Simulation summary

manganese palladium oxide Mn2PdO6 (C2/m), evaluated at temperature T = 300 K | r2SCAN+U+rVV10 | phonon frequency below which 50% of the heat is carried for a grain size of 100 nm: 161 cm⁻¹ | phonon frequency below which 90% of the heat is carried for a grain size of 100 nm: 302 cm⁻¹
hafnium zirconium palladium antimonide HfZr2Pd4Sb4 (I-42m), evaluated at temperature T = 300 K | DFT (r2SCAN) | phonon frequency below which 50% of the heat is carried for a grain size of 100 nm: 56 cm⁻¹ | phonon frequency below which 90% of the heat is carried for a grain size of 100 nm: 131 cm⁻¹
Ag2MnGeS4 (I-4), evaluated at temperature T = 300 K | DFT (r2SCAN) | phonon frequency below which 50% of the heat is carried for a grain size of 100 nm: 37 cm⁻¹ | phonon frequency below which 90% of the heat is carried for a grain size of 100 nm: 138 cm⁻¹
thallium gadolinium selenide TlGdSe2 (R-3m), evaluated at temperature T = 300 K | r2SCAN+rVV10 | phonon frequency below which 50% of the heat is carried for a grain size of 100 nm: 57 cm⁻¹ | phonon frequency below which 90% of the heat is carried for a grain size of 100 nm: 146 cm⁻¹
ZnIn2SnO6 (R3), at 300 K | DFT (r2SCAN) | phonon frequency below which 50% of the heat is carried for a grain size of 100 nm: 75 cm⁻¹ | phonon frequency below which 90% of the heat is carried for a grain size of 100 nm: 183 cm⁻¹
Nd3UO6Cl3 (P63/m), at 300 K | DFT (r2SCAN) | phonon frequency below which 50% of the heat is carried for a grain size of 100 nm: 58 cm⁻¹ | phonon frequency below which 90% of the heat is carried for a grain size of 100 nm: 424 cm⁻¹
indium aluminum nitride In2AlN3 (Cmc21), evaluated at temperature T = 600 K | DFT (r2SCAN) | phonon frequency below which 50% of the heat is carried for a grain size of 100 nm: 93 cm⁻¹ | phonon frequency below which 90% of the heat is carried for a grain size of 100 nm: 169 cm⁻¹
GaSbO4 (I41md), evaluated at temperature T = 300 K | DFT (r2SCAN) | phonon frequency below which 50% of the heat is carried for a grain size of 100 nm: 128 cm⁻¹ | phonon frequency below which 90% of the heat is carried for a grain size of 100 nm: 268 cm⁻¹
LiLa(CO3)2 (C2/c), evaluated at temperature T = 300 K | DFT (r2SCAN) | phonon frequency below which 50% of the heat is carried for a grain size of 100 nm: 64 cm⁻¹ | phonon frequency below which 90% of the heat is carried for a grain size of 100 nm: 199 cm⁻¹
Ba2SiTe2Se2 (P21/m), evaluated at temperature T = 300 K | r2SCAN+rVV10 | phonon frequency below which 50% of the heat is carried for a grain size of 100 nm: 34 cm⁻¹ | phonon frequency below which 90% of the heat is carried for a grain size of 100 nm: 102 cm⁻¹
ZrSe2S (P21/m), evaluated at temperature T = 300 K | r2SCAN+rVV10 | phonon frequency below which 50% of the heat is carried for a grain size of 100 nm: 64 cm⁻¹ | phonon frequency below which 90% of the heat is carried for a grain size of 100 nm: 141 cm⁻¹
o-HoMnO3, evaluated at temperature T = 600 K | r2SCAN+U | phonon frequency below which 50% of the heat is carried for a grain size of 100 nm: 77 cm⁻¹ | phonon frequency below which 90% of the heat is carried for a grain size of 100 nm: 451 cm⁻¹
magnesium nickel vanadium oxide Mg30NiVO32 (P4/mmm), evaluated at temperature T = 600 K | r2SCAN+U | phonon frequency below which 50% of the heat is carried for a grain size of 100 nm: 150 cm⁻¹ | phonon frequency below which 90% of the heat is carried for a grain size of 100 nm: 393 cm⁻¹
MgPt(BO3)2 (R-3), at 300 K | DFT (r2SCAN) | phonon frequency below which 50% of the heat is carried for a grain size of 100 nm: 118 cm⁻¹ | phonon frequency below which 90% of the heat is carried for a grain size of 100 nm: 281 cm⁻¹
rubidium erbium oxide RbErO2 (R-3m), evaluated at temperature T = 300 K | DFT (r2SCAN) | phonon frequency below which 50% of the heat is carried for a grain size of 100 nm: 94 cm⁻¹ | phonon frequency below which 90% of the heat is carried for a grain size of 100 nm: 172 cm⁻¹
mullite-type BiMn2O5, evaluated at temperature T = 600 K | r2SCAN+U | phonon frequency below which 50% of the heat is carried for a grain size of 100 nm: 63 cm⁻¹ | phonon frequency below which 90% of the heat is carried for a grain size of 100 nm: 339 cm⁻¹
barium rhodium ruthenium oxide BaRhRuO6 (P312), evaluated at temperature T = 600 K | DFT (r2SCAN) | phonon frequency below which 50% of the heat is carried for a grain size of 100 nm: 76 cm⁻¹ | phonon frequency below which 90% of the heat is carried for a grain size of 100 nm: 282 cm⁻¹
rubidium iron sulfide RbFe2S3 (Cmcm), evaluated at temperature T = 600 K | DFT (r2SCAN) | phonon frequency below which 50% of the heat is carried for a grain size of 100 nm: 82 cm⁻¹ | phonon frequency below which 90% of the heat is carried for a grain size of 100 nm: 193 cm⁻¹
Ba3YPtRuO9 (C2/m), evaluated at temperature T = 600 K | DFT (r2SCAN) | phonon frequency below which 50% of the heat is carried for a grain size of 100 nm: 54 cm⁻¹ | phonon frequency below which 90% of the heat is carried for a grain size of 100 nm: 251 cm⁻¹
nickel aluminum chromium oxide NiAlCrO4 (P41), evaluated at temperature T = 300 K | r2SCAN+U | phonon frequency below which 50% of the heat is carried for a grain size of 100 nm: 113 cm⁻¹ | phonon frequency below which 90% of the heat is carried for a grain size of 100 nm: 305 cm⁻¹
YbOBr (P4/nmm), at 600 K | r2SCAN+rVV10 | phonon frequency below which 50% of the heat is carried for a grain size of 100 nm: 87 cm⁻¹ | phonon frequency below which 90% of the heat is carried for a grain size of 100 nm: 465 cm⁻¹
potassium manganese chloride K2Mn3Cl8 (C2/m), evaluated at temperature T = 300 K | r2SCAN+U+rVV10 | phonon frequency below which 50% of the heat is carried for a grain size of 100 nm: 38 cm⁻¹ | phonon frequency below which 90% of the heat is carried for a grain size of 100 nm: 112 cm⁻¹
Ca4OCl6 (P63mc), at 300 K | DFT (r2SCAN) | phonon frequency below which 50% of the heat is carried for a grain size of 100 nm: 51 cm⁻¹ | phonon frequency below which 90% of the heat is carried for a grain size of 100 nm: 206 cm⁻¹
α-Dy2S3, evaluated at temperature T = 300 K | DFT (r2SCAN) | phonon frequency below which 50% of the heat is carried for a grain size of 100 nm: 66 cm⁻¹ | phonon frequency below which 90% of the heat is carried for a grain size of 100 nm: 131 cm⁻¹
SrB2O4 (P21/c), evaluated at temperature T = 600 K | DFT (r2SCAN) | phonon frequency below which 50% of the heat is carried for a grain size of 100 nm: 109 cm⁻¹ | phonon frequency below which 90% of the heat is carried for a grain size of 100 nm: 645 cm⁻¹
magnesium cadmium zinc selenide Mg2CdZnSe4 (I-42m), evaluated at temperature T = 300 K | r2SCAN+rVV10 | phonon frequency below which 50% of the heat is carried for a grain size of 100 nm: 47 cm⁻¹ | phonon frequency below which 90% of the heat is carried for a grain size of 100 nm: 129 cm⁻¹
olivine-type CaMnSiO4, evaluated at temperature T = 300 K | r2SCAN+U | phonon frequency below which 50% of the heat is carried for a grain size of 100 nm: 83 cm⁻¹ | phonon frequency below which 90% of the heat is carried for a grain size of 100 nm: 248 cm⁻¹
Ba3CaSe4 (Cmmm), at 300 K | r2SCAN+rVV10 | phonon frequency below which 50% of the heat is carried for a grain size of 100 nm: 53 cm⁻¹ | phonon frequency below which 90% of the heat is carried for a grain size of 100 nm: 99 cm⁻¹
spinel HgCr2S4, evaluated at temperature T = 600 K | DFT (r2SCAN) | phonon frequency below which 50% of the heat is carried for a grain size of 100 nm: 134 cm⁻¹ | phonon frequency below which 90% of the heat is carried for a grain size of 100 nm: 212 cm⁻¹
CsV(SO4)2 (P-3), evaluated at temperature T = 300 K | r2SCAN+U | phonon frequency below which 50% of the heat is carried for a grain size of 100 nm: 85 cm⁻¹ | phonon frequency below which 90% of the heat is carried for a grain size of 100 nm: 343 cm⁻¹
AgFe(CO3)2 (R-3), at 600 K | r2SCAN+U | phonon frequency below which 50% of the heat is carried for a grain size of 100 nm: 66 cm⁻¹ | phonon frequency below which 90% of the heat is carried for a grain size of 100 nm: 216 cm⁻¹
rubidium palladium sulfide Rb2Pd3S4 (Fddd), evaluated at temperature T = 300 K | DFT (r2SCAN) | phonon frequency below which 50% of the heat is carried for a grain size of 100 nm: 90 cm⁻¹ | phonon frequency below which 90% of the heat is carried for a grain size of 100 nm: 159 cm⁻¹